Calculations on HfRh (Pm-3m) with HSEsol yield a unit cell volume of 33.70 Å³, a number of formula units Z of 1 and a volume per atom of 16.85 Å³.
Calculations on GeAt$_2$ (P6$_3$mc) with rev-vdW-DF2 yield a unit cell volume of 228.4 Å³ and a number of formula units Z of 2.